DFT results

Compound  Symmetry  Theory  Result
BaCd2Zn4  I4/mmm  r²SCAN  width of the energy window where the principal components of Re ε differ in sign 0.00 eV; CIE 1976 a,b chroma 0.0; color coordinate L* 87; colour coordinate a* 0.00; b* color value (+ yellow, − blue) 0.0; lowest of the three principal plasma energies 4.51 eV
Mg4Ni  I4/m, #87  r²SCAN+rVV10  width of the energy window where the principal components of Re ε differ in sign 0.00 eV; CIE 1976 a,b chroma 3; color coordinate L* 88; colour coordinate a* -3; b* color value (+ yellow, − blue) -2; lowest of the three principal plasma energies 4.94 eV
α-MoGe2  -  r²SCAN  width of the energy window where the principal components of Re ε differ in sign 0.00 eV; CIE 1976 a,b chroma 2; color coordinate L* 75; colour coordinate a* -1; b* color value (+ yellow, − blue) -2; solar absorptance of a flat surface 54 %
G-phase Mg6Ni16Ge7  -  r²SCAN  width of the energy window where the principal components of Re ε differ in sign 0.00 eV; lowest of the three principal plasma energies 2.43 eV; ratio of the second-largest to the largest principal plasma energy 1; difference in reflectivity between polarization directions at a wavelength of 633 nm 0 points; mean imaginary relative permittivity ε″ due to interband transitions in the 800–2500 nm range 49.9
BaRh6B4  P6/mmm  r²SCAN  width of the energy window where the principal components of Re ε differ in sign 0.00 eV; CIE 1976 a,b chroma 9; color coordinate L* 76; colour coordinate a* 2; b* color value (+ yellow, − blue) 9; lowest of the three principal plasma energies 3.49 eV
ScZrN  P-6m2, #187  r²SCAN+rVV10  width of the energy window where the principal components of Re ε differ in sign 0.00 eV; CIE 1976 a,b chroma 6; color coordinate L* 77; colour coordinate a* -2; b* color value (+ yellow, − blue) 6; lowest of the three principal plasma energies 1.36 eV
Ag2TeSe2  C2/m  r²SCAN+rVV10  width of the energy window where the principal components of Re ε differ in sign 0.00 eV; CIE 1976 a,b chroma 4; color coordinate L* 73.7; colour coordinate a* -2; b* color value (+ yellow, − blue) -4; lowest of the three principal plasma energies 1.92 eV
Heusler ScCu2Al  -  r²SCAN  width of the energy window where the principal components of Re ε differ in sign 0.00 eV; CIE 1976 a,b chroma 19; color coordinate L* 75.9; colour coordinate a* 5; b* color value (+ yellow, − blue) 19; lowest of the three principal plasma energies 5.14 eV